First-principles data

* CaFeRuGe2 (I-4m2, tetragonal): r²SCAN optical reflectivity R at 450 nm 44 %, optical reflectivity R at 550 nm 46 %, optical reflectivity R at 633 nm 48 %, optical reflectivity R at 650 nm 48 %
* Pd4Pt3Sn (C2/m, monoclinic): r²SCAN (remark: metallic, and in good metals electrons carry most of the heat) Pugh ratio (K/G) 3.86, vl 4.30 km s⁻¹, S-wave velocity VS 1.88 km s⁻¹, mean sound velocity vm 2.13 km s⁻¹, T_Debye 254 K, minimum lattice thermal conductivity κ_min 0.72 W/(m K)
* Li6ZnBr8 (Fm-3m, cubic): r²SCAN DOS effective mass md* of the conduction band 0.44 mₑ, effective density of states in the conduction band at 300 K 7.2e+18 cm^-3, E_CB2 − E_CB1 2.13 eV, effective mass of a hole (m*h) 3.3 mₑ, valence-band density-of-states effective mass 11 mₑ, hole effective density of states (Nv) at 300 K 9.6e+20 cm^-3
* CrAl4(100) slab (I4/m, tetragonal), 9.7 Å thick layer: LDA work function φ 4.7 eV
* Sr3Sm2UN6 (C2/m, monoclinic): r2SCAN shifted to the HSE06 gap (remark: 4f levels left out) theoretical absorption threshold measured from the band-gap energy 0.06 eV, threshold energy for direct absorption of 10 per micrometer 2.37 eV, direct contribution to the absorption coefficient at 589 nm 0.00 per μm, limiting efficiency of a 0.5-micrometre-thick solar cell based on the direct absorption spectrum 17.4 %
* AgHf2(PO4)3 (R-3c): r²SCAN bulk modulus 125 GPa
* UBN (Cmcm, orthorhombic): r²SCAN optical reflectivity R at 450 nm 46 %, optical reflectivity R at 550 nm 48 %, optical reflectivity R at 633 nm 48 %, optical reflectivity R at 650 nm 48 %
* Ta5Nb4V (P4/mmm, tetragonal): r²SCAN elastic shear modulus 49.9 GPa, Young's modulus E 137 GPa, ν 0.37, mass density 12.5 g cm⁻³, bulk modulus B 180 GPa, universal elastic anisotropy index 0.10
* LiAgCrO4 (I-4, tetragonal): HSE volume 15 Å^3/atom
* ZrFeIrAl (F-43m, cubic), calculated at 300 K: r²SCAN phononic part of the thermal conductivity 15 W/(m K), lattice thermal conductivity κ_pure of isotopically pure material 16 W/(m K), lattice thermal conductivity at a crystallite size of 100 nm 9.1 W/(m K), thermal diffusivity α (lattice only) 6.0 mm²/s, constant-volume volumetric heat capacity ρc_v 2.55 MJ/(m³ K), anharmonic linewidth/frequency (heat-capacity-weighted, %) 0.44
* Ca4Ta2O9 (P-3c1, trigonal), interstitial chlorine (Cl_i): r2SCAN, against HSE06's band edges donor energy level below the bottom of the conduction band 4.13 eV, acceptor charge transition level referenced to the VBM 2.12 eV, deepest defect level measured from the nearest band edge 2.12 eV
* CaTiNb2O8 (I-4m2, tetragonal), with the lattice vectors of CaZrNb2O8: r²SCAN onset of the high-absorption region (α ≥ 10/μm) 2.878 eV, reflectance (589 nm) 18.44 %, RI at 589 nm 2.505, k (589 nm) 0.003, RI at 193 nm 1.990, k (193 nm) 1.296
* Co3Ni2Rh2 (C2/m, monoclinic): r²SCAN magnetic moment per atom 1.3 Bohr magnetons per atom
* AgScP2Se6 (P-31c, trigonal), positive charge carriers (holes): HSE06 + SOC thermopower at 600 K for a doping level of 1e+18 cm⁻³ 751 μV/K, thermopower at 600 K for a doping level of 1e+19 cm⁻³ 552 μV/K, thermopower at 600 K for a doping level of 1e+20 cm⁻³ 354 μV/K, thermopower at 600 K for a doping level of 1e+21 cm⁻³ 162 μV/K
* GaAl2NP2 (Imm2, orthorhombic), at p = 4.5 GPa: r2SCAN0 theoretical lowest direct band-gap energy E_dir 2.226 eV
* Ti4CrFeC4H2 (P4mm, tetragonal): r²SCAN bulk modulus 172 GPa
* BaRh6Si4 (P-6m2, hexagonal): r²SCAN 300 K lattice-scattering resistivity in the basal plane 29.57 μΩ·cm, phonon-limited resistivity along the c axis at 300 K 26.82 μΩ·cm, electron-phonon coupling strength λ 0.236, mean free path of electrons at 300 K 8.635 nm
* Rh2Co (C2/m), -1.5% uniaxial strain along [010]: MACE-MPA-0 (machine-learned potential) volume 13 Å^3/atom
* Sr3CoTaO7 (Aea2, orthorhombic): r2SCAN+U theoretical smallest direct gap 1.67 eV
* rhombohedral AgBiSe2 (R-3m, rhombohedral), CB electrons: HSE06 + SOC maximum S²σ/τ at 300 K for abs(S) ≥ 100 μV/K 4.7 ×10¹⁰ W/(m K² s), maximum S²σ/τ at 600 K for abs(S) ≥ 100 μV/K 14 ×10¹⁰ W/(m K² s), maximum S²σ/τ at 900 K for abs(S) ≥ 100 μV/K 38 ×10¹⁰ W/(m K² s)
* AlVO4 (C2/m, monoclinic), silicon-for-vanadium substitution (Si_V): r2SCAN with HSE06 band edges (remark: further charges may be stable) E_ZPL (electron capture, initial charge 0) 2.31 eV, Franck–Condon shift for electron capture at charge 0 1.15 eV, average vibrational quantum for electron capture by a centre of charge 0 62 meV, lower limit of the Huang-Rhys parameter for electron capture at q = 0 18.7, classical activation energy for non-radiative electron capture by a centre of charge 0 0.29 eV, emission peak energy for radiative electron capture in charge state 0 1.15 eV
* 4H-SiC (P63mc), Be on Si's site next to vanadium (V, which isn't a vacancy) on Si's site: HSE acceptor ionization energy (0/-) 0.57 eV, acceptor level (0/-) below Ec 2.57 eV, double acceptor level (-/2-) above Ev 1.99 eV, double acceptor level (-/2-) below Ec 1.15 eV
* D88 Mo5Si3: r²SCAN unscreened plasma frequency 3.3 eV, ⟨v_F²⟩^(1/2) 0.29 ×10⁶ m/s, Allen–Dynes logarithmically averaged phonon energy 20 meV, α²F(ω)/ω-weighted RMS phonon energy 24 meV, electron-phonon coupling constant λ times mean square phonon energy 360 meV², λ-weighted median phonon energy 18 meV
* Bi4Cu3V2O14 (P-1, triclinic): HSE theoretical electronic band gap 3.5 eV
* YInBi2 (P4/mmm, tetragonal): r2SCAN+rVV10 avg. Bader charge (Y) 1.59 e, avg. Bader charge (In) -0.06 e, avg. Bader charge (Bi) -0.76 e
* Ba2Al3Si (P-6m2): PET-OMAD-S (machine-learned potential) formation energy from the elements -0.3 eV per atom
* NaCeSn (P63/mmc, hexagonal): r²SCAN magnitude of the spin contribution to the cerium magnetic moment in the presence of SOC 1.02 μB
* jeremejevite (Al6(BO3)5F3): r²SCAN bulk modulus B 164 GPa
* As replacing Si at the interface between C49-TiSi2(131) and Si(111), 1.3 × 10¹⁴ atoms per square centimeter: HSE (remark: the reference site may not be converged; an idealized interface; the same calculation in r2SCAN failed its lab check) interface segregation energy E_seg with respect to bulk Si -1.25 eV, segregation energy from bulk C49-TiSi2 -1.28 eV, impurity energy difference between bulk C49-TiSi2 and bulk Si, E(C49-TiSi2) − E(Si) 0.03 eV
* WO2Cl2 (Pmc21, orthorhombic), nitrogen-for-oxygen substitution (NO), position 2a, x/a = 0, y/b = 0.49, z/c = 0.48: r2SCAN+rVV10 with HSE06 band edges unpaired-spin count for q = +3 0.00, unpaired-spin count for q = +2 1, unpaired-spin count for q = 0 1, unpaired-spin count for q = -1 0.00
* BaSiF6 (R-3m, rhombohedral), phosphorus-for-silicon substitution (PSi), at the allowed chemical potentials that minimize its formation energy: r2SCAN with HSE06 band edges formation energy for EF in the middle of the band gap 0.15 eV
* ScZr2N3 (Immm): Meep, on r2SCAN extinction ratio of the wire-grid polariser at a wavelength of 248 nm 29.0 dB, pass-axis transmittance of the wire grid at 248 nm 46 %